Simulation summary

BP (P63mc) by r²SCAN -> conventional cell volume 93.28 Å³, number of formula units Z 4
V$_{3}$O$_{4}$ (#65) by r²SCAN+U -> conventional cell volume 147.6 Å³, number of atoms in the cell 14
ordered InP$_{0.5}$Sb$_{0.5}$ (#26) by HSE -> conventional cell volume 240.3 Å³, number of atoms in the cell 8
NbO(PO$_{4}$) (niobium oxide phosphate) (#129) by HSE -> conventional cell volume (Z = 2) 171.5 Å³
CoRuSi$_{4}$ (#166) by GGA-PBE -> conventional cell volume (hexagonal axes) 251.9 Å³, number of formula units Z 3
α-NbO2 (I41/a) by rev-vdW-DF2 -> conventional cell volume 1138 Å³, number of atoms in the cell 96, volume per atom 11.85 Å³
NbCrTe$_{2}$O$_{10}$ (#75) by GGA-PBEsol -> conventional cell volume (14 atoms) 178.0 Å³
AlBNAs (#160) by GGA-PBEsol -> conventional cell volume (hexagonal axes) 148.8 Å³, number of formula units Z 3
TcBa$_{3}$O$_{6}$ (#12) by MACE-MPA-0 (machine-learned potential) -> conventional cell volume (Z = 2) 348.1 Å³
W$_{2}$TaSi$_{6}$ (#21) by GGA-PBEsol -> conventional cell volume (Z = 2) 245.0 Å³
Y$_{8}$GeP$_{3}$Te$_{3}$ (#166) by r²SCAN+rVV10 -> conventional cell volume (hexagonal axes, Z = 3) 1215 Å³
Ba2MgInZn2Ga4 (C222) by WC -> conventional cell volume 461.8 Å³, number of atoms in the cell 20
YbCl$_{2}$ (ytterbium dichloride) (#61) by HSE -> conventional cell volume 627.4 Å³, number of atoms in the cell 24, volume per atom 26.14 Å³
MnPbSrCl$_{6}$ (#163) by r²SCAN+U+rVV10 -> conventional cell volume (18 atoms) 508.3 Å³
AlGaIn2N3Sb (Pm, No. 6) by DFT-LDA -> conventional cell volume (Z = 1) 131.4 Å³
GaCuTa$_{4}$ (#97) by HSE -> conventional cell volume 196.8 Å³, number of formula units Z 2
Sn$_{2}$GeTe$_{3}$ (#71) by GGA-PBEsol -> conventional cell volume 351.4 Å³, number of formula units Z 2, volume per atom 29.28 Å³
AlAu$_{2}$ (#225) by GGA-PBEsol -> conventional cell volume 216.7 Å³, number of formula units Z 4, volume per atom 18.06 Å³
Al (aluminium) by PBEsol+D3 -> conventional cell volume (4 atoms) 63.69 Å³, volume per atom 15.92 Å³
SrLuGa3S7 (P31c) by r²SCAN+rVV10 -> conventional cell volume (Z = 2) 552.0 Å³, volume per atom 23.00 Å³
AlB3PAs3 (Pm) by PET-OMat-S (machine-learned potential) -> conventional cell volume (8 atoms) 125.1 Å³
cubic perovskite potassium metatantalate by rMS-RPBEl -> conventional cell volume 65.31 Å³, number of atoms in the cell 5
Co$_{4}$FeMn$_{5}$ (#123) by SevenNet-l3i5 (machine-learned potential) -> conventional cell volume (10 atoms) 106.7 Å³, volume per atom 10.67 Å³
ordered In$_{0.5}$Al$_{0.5}$N (#156) by revTPSS -> conventional cell volume (8 atoms) 104.7 Å³, volume per atom 13.09 Å³